With r2SCAN0, we obtain for NaLi3Cl4 [Pm-3m] a theoretical smallest direct gap of 8.56 eV, a crystallographic density Dx of 2.12 g/cm³ and an energy above the lowest-energy combination of other phases of 30 meV/atom.
With LDA, we obtain for Ti4V2CN [P-3m1] (on the lattice of Ti4Al2CN) a density of states within about 0.2 eV of the Fermi energy of 1.241 states/eV per atom.
With r2SCAN+rVV10, we obtain for ZrGeO4 [I-4m2] a lowest optical phonon frequency at Γ (imaginary shown as negative) of 165.2 cm⁻¹.
With HSE06+D3, we obtain for NaH2SI [Pmma] a mean atomic volume of 22.5 Å³ per atom.
Calculations on Li4H3Cl [Pm-3m] with GGA-PBEsol yield a heat of formation of -0.68 eV per atom.
Calculations on Mg4Cd2In2Te [P-3m1] with r²SCAN yield a solar absorption efficiency of a flat surface of 19 %, a −ε1/ε2 at 800 nm of 0.87, a reflectivity at 800 nm of 78 % and a light transmittance τv of a layer of thickness 10 nm under daylight illumination of 19 %.
With time-dependent LDA, we obtain for B1 lithium chloride a main peak position of the TDDFT energy-loss function of 22.2 eV.
Calculations on Na4HgP2 [R-3m] with HSE yield a theoretical smallest direct gap of 1.76 eV, a crystallographic density Dx of 3.19 g/cm³ and an energy above the lowest-energy combination of other phases of -38 meV/atom.